First-principles data

Within GGA-PBE, PbAs$_2$O$_6$ in P$\bar{3}$1m, #162 is found to have a unit cell volume of 119.2 Å³ and a number of formula units Z of 1.

Within AM05, LiLuO$_2$ in I4$_1$/amd, #141 is found to have a volume of the conventional unit cell (16 atoms) of 189.0 Å³.

Within r2SCAN+rVV10, NaRhTe$_2$ in R$\bar{3}$m, #166 is found to have a unit-cell volume (hexagonal axes, 12 atoms) of 299.2 Å³.

Within r²SCAN, Bi$_4$ZnO$_9$ in P2/c, #13 is found to have a unit-cell volume (28 atoms) of 403.8 Å³ and a volume per atom of 14.42 Å³.

Within LDA, Na3As-type sodium antimonide is found to have a unit cell volume (8 atoms) of 218.1 Å³.

Within LDA, Ge2Ga2S5 in P-3m1 is found to have a cell volume V (Z = 1) of 164.0 Å³ and a volume per atom of 18.22 Å³.

ScFeP in Pnma, #62 was studied in r²SCAN, where its cell volume (12 atoms) equals 173.4 Å³.

GdIr$_3$B$_2$ in P6/mmm, #191 was studied in r²SCAN, where its unit-cell volume (Z = 1) equals 80.70 Å³ and its volume per atom equals 13.45 Å³.